DFT results

- Bi2Cu2PuO4S2 in I4/mmm: HSE06 calculated lowest direct bandgap 0.50 eV
- NaFeUN3 in P21/m: HSE06 calculated lowest direct bandgap 2.36 eV
- triclinic KPuSn₂F₈ in No. 2: HSE06 calculated lowest direct bandgap 3.65 eV
- orthorhombic Sr₃AlAs₃ in No. 64: HSE06 calculated lowest direct bandgap 1.58 eV, calculated fundamental gap including spin–orbit effects 1.52 eV
- trigonal CaPbMo₂O₈ in No. 164: HSE06 calculated lowest direct bandgap 4.73 eV, calculated fundamental gap including spin–orbit effects 4.31 eV, calculated min. direct gap (incl. SOC) 4.31 eV
- AgTeO4 in Pca21: HSE06 calculated lowest direct bandgap 1.91 eV
- orthorhombic PbGdCuSe₃ in No. 63: HSE06 calculated lowest direct bandgap 2.11 eV, calculated fundamental gap including spin–orbit effects 1.66 eV
- chalcopyrite AgGaSe₂ in No. 122: HSE06 calculated lowest direct bandgap 1.44 eV [expt.: band gap = 1.8 eV]
- orthorhombic NiZrS₂ in No. 62: HSE06 calculated lowest direct bandgap 0.64 eV, calculated fundamental gap including spin–orbit effects 0.53 eV, calculated min. direct gap (incl. SOC) 0.64 eV
- orthorhombic SrNiN in No. 63: HSE06 calculated lowest direct bandgap 1.00 eV
- trigonal PbS₂ in No. 164: HSE06+D3 calculated lowest direct bandgap 1.01 eV, calculated fundamental gap including spin–orbit effects 0.87 eV, density ρ 6.58 g/cc, signed distance to the hull of all other phases (positive above) 392 meV per atom
- monoclinic In₂ThSe₃ in No. 12: HSE06 calculated lowest direct bandgap 1.81 eV, calculated fundamental gap including spin–orbit effects 1.61 eV